Computed values

- BaSrCeFeO6 (No. 216): MACE-MPA-0 (machine-learned potential) unit cell volume 584.3 Å³, number of atoms in the cell 40